La<sub>2</sub>CaO<sub>4</sub> [Fd-3m, #227]; r²SCAN-L; harmonic average of the effective mass of holes over crystal directions 2.341 m_e
AgScKFrCl<sub>6</sub> [F-43m, #216]; TPSS; harmonic average of the effective mass of holes over crystal directions 0.960 m_e
Cd<sub>3</sub>MgSeTe<sub>3</sub> [Cm, #8]; PBEsol; harmonic average of the effective mass of holes over crystal directions 0.256 m_e; modulus of rigidity (Hill average) 13.05 GPa; Hill Young's modulus E<sub>H</sub> 35.44 GPa; ν (Hill average) 0.358; longitudinal sound velocity v<sub>l</sub> (polycrystalline) 3.346 km/s; transverse sound velocity v<sub>t</sub> of the polycrystalline aggregate 1.572 km/s
Cs2AuI [R-3m]; PBEsol (remark: doubtful); harmonic average of the effective mass of holes over crystal directions 1.195 m_e
PbS [P63mc], +2% biaxial strain in the (0001) plane; GLLB-SC; harmonic average of the effective mass of holes over crystal directions 0.622 m_e; vs measured: unstrained PbS (Fm-3m): hole mass = 0.1 m_e
Cs2Rb2AuIBr2 [Cmmm]; PBEsol (remark: doubtful: two programs disagree under PBEsol); harmonic average of the effective mass of holes over crystal directions 1.279 m_e
HgMg<sub>4</sub>S<sub>2</sub>Te<sub>3</sub> [Cm, #8]; r2SCAN; harmonic average of the effective mass of holes over crystal directions 0.616 m_e
HgCd<sub>3</sub>SSe<sub>2</sub>Te [Cm, #8]; r2SCAN; harmonic average of the effective mass of holes over crystal directions 0.197 m_e; Γ-point frequency of the computational cell's topmost phonon branch 261.9 1/cm; enthalpy of mixing ΔH<sub>mix</sub> from the I-42m end members Cd<sub>4</sub>SSe<sub>2</sub>Te and Hg<sub>4</sub>SSe<sub>2</sub>Te 2.736 meV/atom